compound & symmetry & theory & remark & ratio of bulk to shear moduli (K/G) & longitudinal acoustic velocity [km s⁻¹] & shear-wave speed c$_s$ [km s⁻¹] & Debye sound velocity v$_D$ [km s⁻¹] & Debye temp. [K] & minimal lattice thermal conductivity (k$_{min}$) [W/m-K] \\
\hline
hexagonal Zr$_6$SiAs$_2$ & P$\bar{6}$2m & r²SCAN & metallic, and in good metals electrons carry most of the heat & 1.77 & 5.89 & 3.35 & 3.72 & 409 & 0.96 \\
orthorhombic PuRuB$_2$ & Pnma & r²SCAN & metallic, and in good metals electrons carry most of the heat & 1.65 & 5.38 & 3.11 & 3.46 & 443 & 1.2 \\